Simulation summary

Formula, Symmetry, Theory, Result
TlMnBrCl2, P4/mmm, r2SCAN+U+rVV10, energy separation to the next valence band of the same spin 0.00 eV
FrFe(SeO4)2, R-3, r2SCAN+U, energy separation to the next valence band of the same spin 0.00 eV
spinel LiCrGeO4, Imma, r2SCAN+U, energy separation to the next valence band of the same spin 0.40 eV
CdPaCl6, R-3, r2SCAN+rVV10, energy separation to the next valence band of the same spin 2.87 eV; absolute VBM↑–VBM↓ separation 2.89 eV
Mn3PaO6, P1, r2SCAN+U, energy separation to the next valence band of the same spin 0.02 eV
Fr2NpI6, Fm-3m, r2SCAN+rVV10, energy separation to the next valence band of the same spin 0.00 eV
CoIn2Te4, I-42m, r2SCAN+rVV10, energy separation to the next valence band of the same spin 0.06 eV
CrPaF6, I4/mmm, r2SCAN+U, energy separation to the next valence band of the same spin 0.29 eV